formula & symmetry & method & result \\
\hline
Li2AlB2 & R-3m & GGA-PBE & conventional cell volume (hexagonal axes) 186.4 Å³; number of atoms in the cell 15 \\
orthorhombic Ti$_3$Mo$_5$ & Imm2 & GGA-PBEsol & unit cell volume (Z = 2) 245.5 Å³ \\
monoclinic Pd$_4$AuAgSn$_4$ & Pm & MACE-MPA-0 (machine-learned potential) & cell volume 200.8 Å³; number of formula units Z 1 \\
rock salt sodium chloride & Fm$\bar{3}$m & PET-OMAD-S+D3(BJ) (machine-learned potential) & cell volume (Z = 4) 166.7 Å³ \\
tetragonal TaTiW$_2$Mo$_2$ & I4/mmm & r²SCAN+D3(BJ)-ATM & unit cell volume 381.4 Å³; number of formula units Z 4; volume per atom 15.89 Å³ \\
monoclinic Sc$_2$(SeO$_4$)$_3$ & P2$_1$/c & r²SCAN & conventional cell volume 1025 Å³; number of formula units Z 4 \\
Sc2ZrO & Cmmm & GGA-PBEsol & volume of the conventional unit cell 136.1 Å³; number of atoms in the cell 8; volume per atom 17.01 Å³ \\
MgAl2B6 & P6/mmm & r²SCAN & unit-cell volume (9 atoms) 78.21 Å³; volume per atom 8.690 Å³ \\